Computed values

Q: What does DFT-r2SCAN give for the (0001) surface of ilmenite-type MgGeO3 (R-3) (ending in Mg over 3 O)?
A: The displacement of surface magnesium atoms away from the middle of the slab is -0.51 Å.

Q: What does DFT-r2SCAN give for the (0001) surface plane of LaSb5O12 (R-3m) (top layer a half layer of La, then Sb)?
A: The displacement of surface lanthanum atoms away from the middle of the slab is -0.18 Å.

Q: What does r2SCAN+rVV10 give for the (010) surface plane of ordered HgSe0.25S0.75 (Pmn21) (top layer Hg2S2, then Hg2SeS)?
A: The displacement of surface sulfur atoms away from the middle of the slab is 0.16 Å and the displacement of surface mercury atoms away from the middle of the slab is -0.62 Å.

Q: What does DFT-r2SCAN give for the (110) surface plane of YScGeO5 (C2/c) (top layer O, then YGeO)?
A: The displacement of surface oxygen atoms away from the middle of the slab is -0.90 Å.

Task: estimate the DFT-r2SCAN result for the (112) surface plane of LaGa2Al2 (I4/mmm) (top layer Ga, then LaAl2).
Answer: displacement of surface gallium atoms away from the middle of the slab 0.08 Å

Q: What does DFT-r2SCAN give for the (001) surface plane of Gd2GeO5 (P21/c) (top layer O (out of GdO), then Gd, Ge, a half layer of O, O, O, Gd (out of GdO), GdO, O, O, Gd, Ge, 4 O, Ge, Gd, O, O, GdO and GdO)?
A: The displacement of surface oxygen atoms away from the middle of the slab is -0.02 Å.

Q: What does DFT-r2SCAN give for the (001) surface plane of NbCoSi (Pnma) (top layer Nb, then Si)?
A: The displacement of surface niobium atoms away from the middle of the slab is -0.17 Å.

Task: estimate the DFT-r2SCAN result for the (110) surface of NbO2 (I41/a) (ending in O over O and Nb).
Answer: displacement of surface oxygen atoms away from the middle of the slab -0.18 Å

Task: estimate the r2SCAN+rVV10 result for the (110) surface plane of ordered MgTe0.75S0.25 (Pmn21) (top layer MgS, then MgTe).
Answer: displacement of surface sulfur atoms away from the middle of the slab -0.09 Å and displacement of surface magnesium atoms away from the middle of the slab -0.52 Å

Task: estimate the DFT-r2SCAN result for the (110) surface plane of trirutile Al2TeO6 (top layer 3 O, then Al4Te2O6).
Answer: displacement of surface oxygen atoms away from the middle of the slab 0.05 Å

Q: What does DFT-r2SCAN give for the (100) surface of Li2O (Pnma) (ending in Li over Li and 2 O)?
A: The displacement of surface lithium atoms away from the middle of the slab is -0.38 Å.

Q: What does DFT-r2SCAN give for the (110) surface plane of L12 Zr3Al (top layer a half layer of ZrAl, then 2 Zr)?
A: The displacement of surface zirconium atoms away from the middle of the slab is -0.15 Å and the displacement of surface aluminum atoms away from the middle of the slab is -0.16 Å.

Q: What does DFT-r2SCAN give for the (010) surface plane of Y2Si4CN6 (P21/c) (top layer Si, then 2 N)?
A: The displacement of surface silicon atoms away from the middle of the slab is -0.41 Å.

Q: What does DFT-r2SCAN give for the (100) surface of WSb2O6 (P-1) (ending in Sb over O and O)?
A: The displacement of surface antimony atoms away from the middle of the slab is -0.45 Å.

Task: estimate the DFT-r2SCAN result for the (110) surface plane of C15 HfW2 (top layer a half layer of W, then HfW).
Answer: displacement of surface tungsten atoms away from the middle of the slab -0.22 Å

Q: What does DFT-r2SCAN give for the (01-12) surface plane of yttrium scandate (R-3) (top layer O, then O and Y)?
A: The displacement of surface oxygen atoms away from the middle of the slab is -0.12 Å.

Q: What does DFT-r2SCAN give for the (100) surface plane of TaAgAu (P4/nmm) (top layer a half layer of TaAgAu, then TaAgAu)?
A: The displacement of surface tantalum atoms away from the middle of the slab is -0.22 Å, the displacement of surface silver atoms away from the middle of the slab is -0.13 Å and the displacement of surface gold atoms away from the middle of the slab is -0.05 Å.

Task: estimate the DFT-r2SCAN result for the (001) surface plane of Sc5SiSe4 (I4/m) (top layer Sc5SiSe4, then Sc5SiSe4).
Answer: displacement of surface scandium atoms away from the middle of the slab -0.20 Å, displacement of surface selenium atoms away from the middle of the slab 0.14 Å and displacement of surface silicon atoms away from the middle of the slab 0.13 Å

Q: What does r2SCAN+rVV10 give for the (10-12) surface of BaAuAs (P63/mmc) (ending in AuAs over 2 Ba)?
A: The displacement of surface gold atoms away from the middle of the slab is -0.28 Å and the displacement of surface arsenic atoms away from the middle of the slab is -0.12 Å.

Q: What does r2SCAN+rVV10 give for the (001) surface of Ag3SbSe2S2 (C2) (ending in half a plane of Ag over Se)?
A: The displacement of surface silver atoms away from the middle of the slab is -1.04 Å.

Q: What does DFT-r2SCAN give for the (101) surface plane of Sc3RuZn2 (P4/mmm) (top layer ScZn, then ScRu)?
A: The displacement of surface zinc atoms away from the middle of the slab is 0.12 Å and the displacement of surface scandium atoms away from the middle of the slab is -0.03 Å.

Q: What does DFT-r2SCAN give for the (101) surface plane of ErCu2Si2 (I4/mmm) (top layer a half layer of Er, then Cu)?
A: The displacement of surface erbium atoms away from the middle of the slab is -0.31 Å.

Q: What does r2SCAN+U give for the (110) surface plane of rubidium iron pyrophosphate (P21/c) (top layer O, then a half layer of Rb2O2 and Rb)?
A: The displacement of surface oxygen atoms away from the middle of the slab is 0.02 Å.

Q: What does DFT-r2SCAN give for the (01-12) surface plane of LaRh3 (R-3m) (top layer 3 Rh, then La)?
A: The displacement of surface rhodium atoms away from the middle of the slab is -0.22 Å.